DFT results

Au1 C1 N1 Zr3 (P-3m1) by r2SCAN => nearest neighbours (Zr–C) 2.27 Å, nearest neighbours (Zr–N) 2.28 Å, nearest neighbours (Zr–Au) 2.91 Å
RbVSe2 (Fddd) by r2SCAN+rVV10 => nearest neighbours (V–Se) 2.38 Å, nearest neighbours (Rb–Se) 3.58 Å
Na3NdY2S6 (C2/m) by r2SCAN => nearest neighbours (Y–S) 2.76 Å, nearest neighbours (Nd–S) 2.83 Å, nearest neighbours (Na–S) 2.88 Å
C$_{13}$H$_{10}$CuN$_2$O$_6$ (P-1) by r2SCAN+rVV10 => nearest neighbours (H–O) 0.98 Å, nearest neighbours (H–C) 1.08 Å, nearest neighbours (C–O) 1.23 Å, nearest neighbours (N–C) 1.33 Å, nearest neighbours (Cu–O) 1.94 Å
Bi1 Ca3 P1 (P2/m) by r2SCAN+rVV10 => nearest neighbours (Ca–P) 2.73 Å, nearest neighbours (Ca–Bi) 3.24 Å
As1 O3 Y1 (R3m) by r2SCAN => nearest neighbours (As–O) 1.80 Å, nearest neighbours (Y–O) 2.19 Å
Cd2 Pr1 (P6/mmm) by r2SCAN => nearest neighbours (Cd–Cd) 2.91 Å, nearest neighbours (Pr–Cd) 3.41 Å
H5 K1 Mg1 Na2 (Immm) by r2SCAN => nearest neighbours (Mg–H) 1.91 Å, nearest neighbours (Na–H) 2.32 Å, nearest neighbours (K–H) 2.87 Å
ordered K$_{0.2}$Na$_{0.8}$F (C2/m) by r2SCAN => nearest neighbours (Na–F) 2.25 Å, nearest neighbours (K–F) 2.51 Å
As4 Hf1 Ni2 Pd2 Ti1 Zr1 (Pm) by r2SCAN => nearest neighbours (Ni–As) 2.36 Å, nearest neighbours (Ti–As) 2.49 Å, nearest neighbours (Pd–As) 2.50 Å, nearest neighbours (Hf–Ni) 2.70 Å, nearest neighbours (Zr–As) 2.70 Å
Ba1 Pb1 Se2 (Pmm2) by r2SCAN+rVV10 => nearest neighbours (Pb–Se) 2.97 Å, nearest neighbours (Ba–Se) 3.20 Å
F9 K3 Ni2 Sr1 (P-3m1) by r2SCAN+U => nearest neighbours (Ni–F) 1.97 Å, nearest neighbours (Sr–F) 2.35 Å, nearest neighbours (K–F) 2.72 Å